| compound | symmetry | method | remark | result |
|---|---|---|---|---|
| monoclinic Cs$_{2}$Na$_{3}$LiP$_{2}$ | No. 6 | r²SCAN | - | conventional cell volume 242.8 Å³; number of atoms in the cell 8 |
| tetragonal Mn$_{2}$InGe | No. 123 | PBEsol | - | unit cell volume 56.61 Å³; number of atoms in the cell 4 |
| Y2Mg3Pd4 | P-3m1 | r²SCAN | - | conventional cell volume (9 atoms) 173.3 Å³ |
| monoclinic C$_{6}$H$_{4}$BClF$_{3}$NO$_{2}$ | No. 15 | r²SCAN+rVV10 | - | unit cell volume (Z = 8) 1626 Å³; volume per atom 11.29 Å³ |
| monoclinic Gd$_{4}$N$_{2}$S$_{3}$ | No. 12 | r²SCAN | - | cell volume 394.7 Å³; number of atoms in the cell 18 |
| SrBrF5 | P-1 | PBE0 | - | unit cell volume (14 atoms) 263.6 Å³ |
| hexagonal SbTaC$_{2}$ | No. 186 | LDA | doubtful: it relaxed to a cell whose proportions differ from the given one's by over 8% | unit-cell volume 140.4 Å³; number of formula units Z 2 |
| Hf3ZrNb4N8 | P-6m2 | PET-MAD-S 1.6 (machine-learned potential) | - | unit cell volume 178.0 Å³; number of atoms in the cell 16; volume per atom 11.13 Å³ |
| 2H-CuInO$_{2}$ | No. 194 | PET-OMat-S (machine-learned potential) | - | volume of the conventional unit cell (Z = 2) 113.9 Å³ |
| tetragonal ScRh$_{2}$NiB | No. 123 | MACE-MPA-0 (machine-learned potential) | - | volume of the conventional unit cell 66.42 Å³; number of atoms in the cell 5 |
| cubic Ba$_{2}$BiTaS$_{6}$ | No. 225 | MACE-MPA-0 (machine-learned potential) | - | conventional cell volume (Z = 4) 1103 Å³ |
| Sb7GaP4As4 | Pmm2 | PBE | - | unit cell volume (16 atoms) 394.6 Å³ |
| monoclinic Na$_{4}$H(OH)$_{3}$ | No. 8 | r²SCAN | - | volume of the unit cell 232.3 Å³; number of formula units Z 2 |
| monoclinic NaHSe | No. 11 | SevenNet-0+D3(BJ) (machine-learned potential) | - | unit cell volume 108.1 Å³; number of atoms in the cell 6 |
| V3AsSe3 | P63/m | r²SCAN | - | unit cell volume (Z = 2) 287.1 Å³ |
| cubic Li$_{2}$RuZnC$_{6}$N$_{6}$ | No. 225 | MACE-MPA-0 (machine-learned potential) | - | volume of the conventional unit cell 1184 Å³; number of formula units Z 4; volume per atom 18.49 Å³ |
| orthorhombic Mo$_{3}$CoB$_{3}$ | No. 63 | PBE | - | volume of the unit cell 288.1 Å³; number of atoms in the cell 28 |
| monoclinic Eu$_{2}$ZnIn$_{3}$ | No. 8 | PET-OMat-S (machine-learned potential) | - | cell volume V (12 atoms) 325.8 Å³; volume per atom 27.15 Å³ |
| AgAuZnSiTe4 | I-4 | PET-MAD-S 1.6 (machine-learned potential) | - | cell volume 474.2 Å³; number of atoms in the cell 16; volume per atom 29.64 Å³ |
| CoSnH3 | Cmcm | rev-vdW-DF2 | - | unit-cell volume 209.4 Å³; number of atoms in the cell 20 |
| C14 YOs$_{2}$ | - | PBE | - | unit cell volume 217.3 Å³; number of formula units Z 4; volume per atom 18.11 Å³ |
| orthorhombic HfTiSi$_{2}$ | No. 65 | PBEsol | - | unit cell volume 124.7 Å³; number of formula units Z 2; volume per atom 15.59 Å³ |
| monoclinic PdAu$_{4}$ | No. 12 | r²SCAN | - | volume of the conventional unit cell 171.2 Å³; number of formula units Z 2; volume per atom 17.12 Å³ |
| orthorhombic Zr$_{3}$Al | No. 59 | r²SCAN | - | volume of the conventional unit cell 169.9 Å³; number of atoms in the cell 8 |